{"compound": "Mg5ZnN4", "space_group": "Pmmn", "method": "r²SCAN", "vibrational entropy at 50 K [J/(mol K)]": 6, "vibrational entropy at 100 K [J/(mol K)]": 31, "vibrational entropy at 200 K [J/(mol K)]": 102, "vibrational entropy at 298 K [J/(mol K)]": 169, "vibrational entropy at 600 K [J/(mol K)]": 319, "vibrational entropy at 1000 K [J/(mol K)]": 441}
{"compound": "Ca3Ag3AsP2", "space_group": "P-62m", "method": "r²SCAN", "energy above the convex hull [meV/atom]": 0.0, "atomisation energy per atom [eV atom⁻¹]": 3.61, "DOS(EF) [per eV per atom]": 0.003, "unrenormalised electronic heat capacity coefficient [mJ/(mol K²)]": 0.063, "crystal density [g/cm³]": 5.25}